According to DFT-r2SCAN, SrEr2S4 (space group Pnma) (at 300 K) has a median heat-carrier speed in the most thermally conductive direction of 1.6 km s⁻¹ and a median heat-carrier lifetime in the most thermally conductive direction of 9.8 ps.

According to rev-vdW-DF2, AlS (space group No. 63) (on the lattice of GaS) has a hole effective mass m$_{h}$* harmonically averaged over directions of 0.554 m_e.

According to r²SCAN+rVV10, AuPuBr4 (space group C2/c) has a ΔE$_{hull}$ of 105 meV/atom, an energy of cohesion of 3.46 eV atom⁻¹, a theoretical density of 6.29 g/cm^3 and a formation energy with SOC of -1.190 eV atom⁻¹.

According to DFT-PBEsol, NaBe$_{4}$P$_{3}$ (space group No. 166) has a formation energy from the elements of -0.34 eV atom⁻¹.